Task: estimate the r²SCAN+rVV10 result for amorphous Ta52Si28Hf20 oxide (remark: a learned potential made the glass; this method failed its lab check; its conductivities tend to be low).
Answer: Allen–Feldman κ at 100 K 0.335 W/m·K, Allen–Feldman κ at 150 K 0.440 W/m·K, Allen–Feldman κ at 200 K 0.516 W/m·K, Allen–Feldman κ at 250 K 0.574 W/m·K, Allen–Feldman κ at 400 K 0.680 W/m·K and Allen–Feldman κ at 500 K 0.718 W/m·K

Q: What does r²SCAN+rVV10 give for Sr2MgPt (R3m, #160)?
A: The calculated electronic band gap Eg with SOC included is 0.00 eV.

Task: estimate the r2SCAN meta-GGA result for CaPdSi (Imm2, #44).
Answer: 450 nm reflectance 42 %, 550 nm reflectance 50 %, 633 nm reflectance 52 % and 650 nm reflectance 51 %

Q: What does PBEsol+DMFT at 600 K with a fixed double counting, paramagnetic give for Ni3Pd9B2 (P-3m1, #164) (double counting: fixed, bands: pbesol, kelvin: 600)?
A: The DMFT-calculated electronic gap of the paramagnet is 0.0 eV, the maximum persistent local moment μ_loc (one Cartesian component, paramagnetic DMFT) is 0.80 μ_B and the maximum DMFT instantaneous local moment √⟨m_z²⟩ is 1.06 μ_B.

Q: What does r²SCAN+U+rVV10 give for FeSb2F12 (P-1, #2)?
A: The energy above the hull (EAH) is 0.0 meV atom⁻¹, the mass per unit volume is 4.48 g cm⁻³ and the formation energy with SOC is -2.494 eV atom⁻¹.

Q: What does r2SCAN meta-GGA give for Ag4Zn3Al (P4/mmm, #123)?
A: The volume-normalized absorption cross section of a small nanosphere in water (400–700 nm) is 14 μm²/μm³ and the volume-normalized absorption cross section of a small nanosphere in water (700–1350 nm) is 3.3 μm²/μm³.

Task: estimate the r²SCAN+rVV10 result for glassy Al21Si12.7Y3.7O62.5 (remark: a learned potential made the glass).
Answer: minimum thermal conductivity at 300 K (Cahill-Pohl model) 1.2 W/m·K, high-temperature minimum thermal conductivity (Cahill model) 1.5 W/m·K, longitudinal sound velocity vl 6.63 km s⁻¹ and shear wave speed 3.71 km s⁻¹

Q: What does r2SCAN meta-GGA give for Ba2Zn4SnSi3 (P-4m2, #115)?
A: The Re(ε) at 633 nm is 10 and the optical dielectric constant (imaginary part, 633 nm) is 19.

Q: What does HSE06 hybrid DFT give for PrCuSn (P63/mmc)?
A: The a-axis electrical conductivity per relaxation time σ/τ of the undoped material at 300 K is 200 ×10¹⁸ per Ω m s, the a-axis electrical conductivity per relaxation time σ/τ of the undoped material at 600 K is 200 ×10¹⁸ per Ω m s, the a-axis electrical conductivity per relaxation time σ/τ of the undoped material at 900 K is 200 ×10¹⁸ per Ω m s, the σc/τ (undoped, 300 K) is 76 ×10¹⁸ per Ω m s, the σc/τ (undoped, 600 K) is 77 ×10¹⁸ per Ω m s and the σc/τ (undoped, 900 K) is 82 ×10¹⁸ per Ω m s.

Q: What does r2SCAN meta-GGA give for Ga8Al3 (C2/m, #12)?
A: The minimum Ga–Ga interatomic distance is 2.82 Å and the minimum gallium–aluminum bond distance d_min is 2.85 Å.

Task: estimate the r²SCAN+rVV10 with HSE06 band edges result for Fm-3m Al(110) on I41/a SrAu2O4(110) (remark: this method failed a lab check: a barrier's change between two metals on one substrate).
Answer: n-type barrier height 1.16 eV and p-type barrier height 1.96 eV

Task: estimate the derived from diffusion Monte Carlo on cohesion (with LDA's fixed nodes) and from the RPA on formation and cohesion (on r²SCAN's orbitals) result for NaSrP (P-62m).
Answer: RPA underestimation of the cohesive energy 0.07 eV atom⁻¹

Q: What does GGA-PBEsol give for PbMg4SeTe4 (I4/mmm, #139)?
A: The lowest zone-center optical phonon frequency (negative if imaginary) is 31.35 cm⁻¹.

Q: What does r²SCAN+rVV10 give for P-4m2 HgCdTe2(100) [zincblende (110)] on I-42d CuInSe2(110)?
A: The separation work is 0.35 J/m2, the shortest interfacial contact distance is 2.74 Å and the interfacial dipole energy is -0.43 eV.

Q: What does r²SCAN+rVV10 give for La8P3NTe4 (R-3m)?
A: The second-order elastic constant C11 is 121 GPa, the second-order elastic constant C12 is 38.5 GPa, the second-order elastic constant C13 is 54.0 GPa, the second-order elastic constant C33 is 113 GPa, the second-order elastic constant C44 is 55.5 GPa and the second-order elastic constant C14 is -20.6 GPa.

Task: estimate the r2SCAN meta-GGA result for Zr7O11N2 (P1, #1).
Answer: effective mass of holes in the c direction 3.7 m₀ and hole effective mass at 17 degrees from the crystallographic a direction 14 m₀